Simulation summary

Q: What does r²SCAN give for Pd2PtCu [P4/nmm]?
A: The cell volume (Z = 2) is 114.1 Å³ and the volume per atom is 14.26 Å³.

Q: What does PW91 give for hexagonal-diamond Ge [P63/mmc]?
A: The cell volume is 97.90 Å³ and the number of atoms in the cell is 4.

Q: What does Stillinger-Weber (force field) give for ordered HgSe0.75Te0.25 [Cm]?
A: The cell volume is 471.5 Å³ and the number of atoms in the cell is 16.

Q: What does PBE give for VCu2Ge [P4/mmm]?
A: The cell volume (Z = 1) is 52.38 Å³ and the volume per atom is 13.09 Å³.

Task: estimate the PET-OMat-S (machine-learned potential) result for Cd3S2Se [P31m].
Answer: cell volume 328.5 Å³ and number of formula units Z 2

Q: What does r²SCAN0 give for MgF2 [Pa-3]?
A: The cell volume is 117.7 Å³ and the number of atoms in the cell is 12.

Task: estimate the r²SCAN+rVV10 result for Cu2MnHfS4 [Cc].
Answer: cell volume 569.0 Å³ and number of atoms in the cell 32

Q: What does RPBE+D3 give for ordered Mg0.75Zn0.25O [R-3m]?
A: The cell volume (hexagonal axes) is 233.7 Å³ and the number of atoms in the cell is 24.

Task: estimate the RPBE result for ordered Mg0.5Zn0.5O [P-4m2].
Answer: cell volume 50.45 Å³ and number of atoms in the cell 4

Q: What does PBE give for Li3PS2Se2 [Fmm2]?
A: The cell volume (32 atoms) is 691.4 Å³ and the volume per atom is 21.61 Å³.

Task: estimate the vdW-DF2 result for MgSnO2 [P4mm].
Answer: cell volume (4 atoms) 80.21 Å³

Q: What does r²SCAN+U give for LiMn2Cl6 [P1]?
A: The cell volume is 198.5 Å³ and the number of formula units Z is 1.